Calculated properties

Crystal & Space group & Case & observed & Method & Electronic specific heat coefficient C_el/T [mJ/(mol K²)] \\
\hline
Fe2AuC & C2/m & - & - & PBEsol+DMFT & 85.28 \\
tricobalt boride (Co3B) & I4̄2m & - & Co3B (Pnma): Sommerfeld coefficient 21.148 mJ/(mol K²) & PBEsol+DMFT & 39.464 \\
HfNbC2 & R-3m & - & - & PBEsol+DMFT & 3.192 \\
TiW₂Mn & F4̄3m & (110)-oriented surface, 6.5 Å film & - & PBEsol+DMFT & 24.832 \\